DFT results

| formula | symmetry | case | method | remark | formation energy with Fermi level in mid gap [eV] |
|---|---|---|---|---|---|
| tetragonal YOF | P4/nmm | Y vacancy, in the growth that favours it most | r²SCAN with HSE06 band edges | - | 1.06 |
| Li₄SrP₂ | R3̄m | point defect V_P, growth conditions giving the lowest defect formation energy | r²SCAN with HSE06 band edges | further charges may be stable | 0.13 |
| orthorhombic silver gallium disulfide | - | point defect V_Ag, growth conditions giving the lowest defect formation energy | r²SCAN with HSE06 band edges | - | 0.07 |
| Sr2Sb2O2Se3 | C2/m | N on O's site, in the growth that favours it most | r²SCAN with HSE06 band edges | By its imaginary polar vibration the perfect crystal would distort at 0 K, and these numbers are for the undistorted form | 2.43 |
| C17H17ClN2O3 | P-1 | F on O's site, site 2i at 0.21 0.91 0.35, in equilibrium with the phases into which the crystal would decompose | r²SCAN+rVV10 with HSE06 band edges | - | 2.38 |
| SbOF₃ | P1̄ | point defect F_O, Wyckoff 2i, x = 0.03, y = 0.77, z = 0.68, at equilibrium with the decomposition phases | r²SCAN+rVV10 with HSE06 band edges | - | 0.30 |
| cubic caesium potassium antimonide | - | point defect Cs_K, growth conditions giving the lowest defect formation energy | r²SCAN+rVV10 with HSE06 band edges | - | 0.09 |
| LiTlHPO₃ | C2 | point defect V_P, atomic chemical potentials pinned by the products of host decomposition | r²SCAN+rVV10 with HSE06 band edges | - | 7.20 |